formula, space group, system, theory, remark, result
As3BIn4N2, Cm, -, HSE06 hybrid DFT, -, density of electronic states g(E) within roughly 0.4 eV on either side of the Fermi level 0.101 states/eV per atom
Al8La3Sr, Cm, "neutral missing lanthanum atom (next to 12 Al, 1 La and 3 Sr), 36 atoms/cell", HSE06 hybrid DFT, -, density of electronic states g(E) within roughly 0.4 eV on either side of the Fermi level 0.455 states/eV per atom
AlInLa, P-6m2, -, DFT (PBEsol), -, density of electronic states g(E) within roughly 0.4 eV on either side of the Fermi level 0.567 states/eV per atom
SSb3Sc5, P-31m, "nitrogen atom occupying a sulfur lattice site, sublattice concentration 1/6", optB88-vdW, -, density of electronic states g(E) within roughly 0.4 eV on either side of the Fermi level 0.749 states/eV per atom
TaSi5C6, P3m1, -, vdW-DF-cx, -, density of electronic states g(E) within roughly 0.4 eV on either side of the Fermi level 0.179 states/eV per atom
OPb3Sn, Pm-3m, -, optPBE-vdW, -, density of electronic states g(E) within roughly 0.4 eV on either side of the Fermi level 0.302 states/eV per atom
β′-AlNi2Ti, -, "iron atom occupying an aluminum lattice site, sublattice concentration 1/8", DFT (PBEsol), -, density of electronic states g(E) within roughly 0.4 eV on either side of the Fermi level 0.852 states/eV per atom; spin polarization P close to the Fermi level -11.51 %; net spin magnetisation per cell 1.536 μB; max. atomic spin moment m_s 2.009 μB
Pt5SSe9, P3m1, "neutral Se vacancy (site 9 of 9), 60-atom cell", r2SCAN+D3(BJ), -, density of electronic states g(E) within roughly 0.4 eV on either side of the Fermi level 0.213 states/eV per atom
Sc3Au2Al2Zn2, Cm, -, BLYP, -, density of electronic states g(E) within roughly 0.4 eV on either side of the Fermi level 0.633 states/eV per atom
AuGa3Sc4, P4/mmm, "platinum atom occupying a gold lattice site, sublattice concentration 1/4", HSE06 hybrid DFT, -, density of electronic states g(E) within roughly 0.4 eV on either side of the Fermi level 0.417 states/eV per atom
GaNiPt4, Cmmm, "AFM, alternating (001) planes", r2SCAN meta-GGA, -, density of electronic states g(E) within roughly 0.4 eV on either side of the Fermi level 0.686 states/eV per atom; max. atomic spin moment m_s 0.798 μB
RuTa3, P4/mmm, "gold atom occupying a ruthenium lattice site, sublattice concentration 1/8", HSE06 hybrid DFT, -, density of electronic states g(E) within roughly 0.4 eV on either side of the Fermi level 0.408 states/eV per atom
Ni11AsSi4, P4/mmm, middle pair, r2SCAN meta-GGA, -, density of electronic states g(E) within roughly 0.4 eV on either side of the Fermi level 0.652 states/eV per atom; pair interaction energy (negative = attractive) 0.315 eV
AsP2SbY4, Cmmm, -, vdW-DF-C09, -, density of electronic states g(E) within roughly 0.4 eV on either side of the Fermi level 0.135 states/eV per atom
AgRh2Si, P4/mmm, "germanium atom occupying a silicon lattice site, sublattice concentration 1/8", r2SCAN meta-GGA, -, density of electronic states g(E) within roughly 0.4 eV on either side of the Fermi level 0.451 states/eV per atom
Zr5CuSb3, P63/mcm, "Au substituting for Cu, 1 in 4", HISS, -, density of electronic states g(E) within roughly 0.4 eV on either side of the Fermi level 0.419 states/eV per atom
CCoLa2Mg, P4/mmm, -, DFT (PBEsol), -, density of electronic states g(E) within roughly 0.4 eV on either side of the Fermi level 0.685 states/eV per atom
Co8Mn4Pb3Sn, Pm-3m, -1.6% uniaxial deformation along [001], r2SCAN meta-GGA, -, density of electronic states g(E) within roughly 0.4 eV on either side of the Fermi level 0.587 states/eV per atom; spin polarization P close to the Fermi level -8.93 %; max. atomic spin moment m_s 3.577 μB
BaLa2Mn2O7, I4/mmm, -, HSE06 hybrid DFT, -, density of electronic states g(E) within roughly 0.4 eV on either side of the Fermi level 0.064 states/eV per atom; spin polarization P close to the Fermi level 100 %; max. atomic spin moment m_s 3.675 μB
CoHfSi, Pnma, -, MS-B86bl, -, density of electronic states g(E) within roughly 0.4 eV on either side of the Fermi level 0.648 states/eV per atom
AlB2Fe2, Cmmm, "nickel atom occupying an iron lattice site, sublattice concentration 1/10", TM, -, density of electronic states g(E) within roughly 0.4 eV on either side of the Fermi level 0.347 states/eV per atom; spin polarization P close to the Fermi level 6.80 %; net spin magnetisation per cell 10.77 μB; max. atomic spin moment m_s 1.372 μB
Cr3Mo3Si2, R32, 1 + 1 superlattice, mBEEF, -, density of electronic states g(E) within roughly 0.4 eV on either side of the Fermi level 0.590 states/eV per atom
antimony arsenide, Imm2, -, r2SCAN+rVV10, doubtful, density of electronic states g(E) within roughly 0.4 eV on either side of the Fermi level 0.111 states/eV per atom
Ba2Pt3Ga, Pmm2, "neutral Ba interstitial, 24-atom cell", r2SCAN meta-GGA, -, density of electronic states g(E) within roughly 0.4 eV on either side of the Fermi level 0.424 states/eV per atom
SrCoGa5, P4/mmm, -, r2SCAN meta-GGA, -, density of electronic states g(E) within roughly 0.4 eV on either side of the Fermi level 0.396 states/eV per atom
GaN4, P-1, -, TM, -, density of electronic states g(E) within roughly 0.4 eV on either side of the Fermi level 0.217 states/eV per atom
Sb4S3, R-3m, -, DFT-LDA, -, density of electronic states g(E) within roughly 0.4 eV on either side of the Fermi level 0.113 states/eV per atom
Rh2PtAl4, R-3m, -, HSE06 hybrid DFT, -, density of electronic states g(E) within roughly 0.4 eV on either side of the Fermi level 0.219 states/eV per atom
hexagonal close-packed elemental tin, -, -, HSE06 hybrid DFT, -, density of electronic states g(E) within roughly 0.4 eV on either side of the Fermi level 0.466 states/eV per atom
Ga4RhRu2Sc, R-3m, "silicon atom occupying a gallium lattice site (next to 6 Ga, 3 Rh, 4 Ru and 1 Sc), sublattice concentration 1/16", HSE06 hybrid DFT, -, density of electronic states g(E) within roughly 0.4 eV on either side of the Fermi level 0.237 states/eV per atom
CrPt9Ga2, P4/mmm, "Cd substituting for Ga, 1 in 8", r2SCAN meta-GGA, -, density of electronic states g(E) within roughly 0.4 eV on either side of the Fermi level 0.764 states/eV per atom; spin polarization P close to the Fermi level 27.84 %; net spin magnetisation per cell 11.02 μB; max. atomic spin moment m_s 3.132 μB
HfMo8Nb2, C2/m, -, HSE06 hybrid DFT, -, density of electronic states g(E) within roughly 0.4 eV on either side of the Fermi level 0.478 states/eV per atom